Simulation summary

Crystal, Space group, Theory, Result
calcite lutetium borate, R3̄c, DFT (PBE), "conventional cell volume (hexagonal axes, 30 atoms) 349.2 Å³"
BaZn₂Si₂O₇, Cmcm, DFT (PBEsol), conventional cell volume 672.7 Å³; number of formula units Z 4
2H-copper scandium oxide, P6₃/mmc, PET-OMat-S (machine-learned potential), conventional cell volume (Z = 2) 104.5 Å³; volume per atom 13.06 Å³
NaNbO3, C2/c, DFT (PBEsol), conventional cell volume (40 atoms) 552.8 Å³; volume per atom 13.82 Å³
Mg₄Zn₃O₇, R3̄m, DFT (PBEsol), conventional cell volume (hexagonal axes) 399.5 Å³; number of formula units Z 3
Al₃PAsSb, P3m1, PET-OMAD-S (machine-learned potential), conventional cell volume (6 atoms) 143.5 Å³; volume per atom 23.92 Å³
Cd₄SiS₆, Cc, DFT (PBE), conventional cell volume 1068 Å³; number of formula units Z 4
AgPbSeF, P4/nmm, N12, conventional cell volume (8 atoms) 157.6 Å³
NiBi₂, C2/m, r2SCAN meta-GGA, conventional cell volume (12 atoms) 289.4 Å³
PtTl₄, Im3̄m, LAK, conventional cell volume 348.2 Å³; number of formula units Z 2
Ir₅Co, Cmmm, DFT (PBEsol), conventional cell volume (12 atoms) 161.8 Å³
HgInPS, R3m, r2SCAN meta-GGA, "conventional cell volume (hexagonal axes, Z = 3) 310.7 Å³"
calomel (mercurous chloride), -, r²SCAN+D3(BJ), conventional cell volume 218.0 Å³; number of atoms in the cell 8; volume per atom 27.25 Å³
TiMoTe₂S₂, R3̄m, r²SCAN+rVV10, "conventional cell volume (hexagonal axes, Z = 12) 1615 Å³"
PtCuAgSb, F4̄3m, vdW-DF3-opt2, conventional cell volume 272.2 Å³; number of formula units Z 4
ordered CdSe₀.₅Te₀.₅, R3m, PET-MAD-S 1.6+D3(BJ) (machine-learned potential), conventional cell volume (hexagonal axes) 377.0 Å³; number of atoms in the cell 12
bismuth, Im3̄m, r2SCAN meta-GGA, conventional cell volume (2 atoms) 62.19 Å³
Mg₂ZrTiPt₄Bi₄, I4̄, r2SCAN meta-GGA, conventional cell volume 535.9 Å³; number of formula units Z 2
Sn3Ge2Si, P3m1, r2SCAN meta-GGA, conventional cell volume (12 atoms) 340.5 Å³
Be₂Si₂Bi₃Sb, C2, PBEsol+D3(BJ), conventional cell volume 402.0 Å³; number of formula units Z 2
Al₂Cu, P3̄m1, PET-MAD-S 1.6 (machine-learned potential), conventional cell volume (6 atoms) 86.11 Å³; volume per atom 14.35 Å³
ZnCdS₂, I4̄2d, MACE-MPA-0 (machine-learned potential), conventional cell volume 367.6 Å³; number of formula units Z 4
Zn₄OF₆, P4₂/nmc, r2SCAN meta-GGA, conventional cell volume 238.7 Å³; number of atoms in the cell 22; volume per atom 10.85 Å³
W₆P₅N, P6̄2m, mBEEF, conventional cell volume 161.8 Å³; number of atoms in the cell 12